First-principles data

## TiHf2SiC4 (No. 156)
r2SCAN results
direction-averaged hole mass mh (harmonic mean): 3.036 m₀

## Li-Ba-In-Sn compound Li2BaIn2Sn2 (No. 166)
r2SCAN results
Sn 5s PDOS per atom integrated over occupied states: 1.5
tin 5s band centre (filled states only, Fermi level at zero): -7.68 eV
Sn 5p PDOS per atom integrated over occupied states: 3.3
tin 5p band centre (filled states only, Fermi level at zero): -2.69 eV

## barium scandium oxide (Ba2Sc2O5) (No. 55)
r2SCAN results
1D u_rms(Ba) at 298 K: 0.081 angstrom
1D u_rms(Sc) at 298 K: 0.066 angstrom
1D u_rms(O) at 298 K: 0.093 angstrom

## LiHg2BSe4 (I-4), -3% biaxial strain in the (001) plane
r2SCAN+D3(BJ)-ATM results
calculated band gap: 1.21 eV

## C10H8CdN2O2S2 (P21/c)
r2SCAN+rVV10 shifted to the HSE06 gap results
index of refraction along b at a wavelength of 589 nm: 1.88
refractive index for 589 nm light polarised at an angle of 49° to the a-axis: 2.11
refractive index (589 nm, 38° from c): 2.31

## calcium palladium platinum germanide (CaPdPtGe2) (No. 129)
r2SCAN results
incompressibility: 111 GPa

## RuSbO4 (No. 109)
r2SCAN results
conduction-band effective mass parallel to the ab plane: 0.43 m₀
electron effective mass me* along the c direction: 1.4 m₀

## tin lead silicide (Sn3Pb3Si2) (No. 156)
HSE06 results
volume: 33.0 Å^3/atom